DFT results

At the rev-vdW-DF2 level, a 2D sheet of TaS2 (two layers, turned 180°, S over S) shows an electronic DOS in a window of about ±0.2 eV centered on the Fermi energy of 0.513 states/eV per atom and an adhesion energy between the two layers of 0.266 J/m².
According to r²SCAN, NpZrF8 (I4122) has a magnetic moment per atom of 0.30 μ_B/atom.
At the rev-vdW-DF2 level, wurtzite CdSe (P63mc) (+2% uniaxial strain along [0001], other dimensions held) (remark: without LO-TO splitting) shows a highest Γ-point phonon frequency of 169 cm⁻¹.
According to r²SCAN, Ta2ZrZnO8 (P2) has a magnetic moment per atom of 0.00 μ_B/atom.
According to PBE0@PBE, cubic double perovskite WMgBa2O6 has a theoretical smallest direct gap of 5.433 eV.
At the r²SCAN level, Co4LaKP4 (P4/mmm) (no spin) shows a theoretical density of 5.36 g/cm³, a cohesive energy of the solid of 4.49 eV atom⁻¹ and a total density of states (TDOS) at EF of 0.632 per eV per atom.
At the r2SCAN+rVV10 level, Hg3O2 (P21/c) shows a theoretical density of 11.48 g/cm³ and a cohesive energy of the solid of 1.92 eV atom⁻¹.
According to r²SCAN, VBi2AgO6 (P21) has a shear elastic modulus of 13.8 GPa and a Young's modulus (Y) of 39 GPa.